Computed values

| formula | space group | case | functional | largest lasting moment of a d shell in the paramagnet [μB] | largest instantaneous moment of a d shell [μB] |
|---|---|---|---|---|---|
| Ru₄Ir₅Co₃ | #156 | substitutional copper impurity at the ruthenium site (CuRu) (site 1 of 4), Cu doping level: 25% | PBEsol+DMFT | 0.660 | 1.633 |